r2SCAN+rVV10 run on UTl4Se4 (space group #12) finished: formation energy relative to the convex hull = 0.0 meV/atom, cohesive energy (E_coh) = 3.77 eV/atom, D_calc = 8.34 g/cm³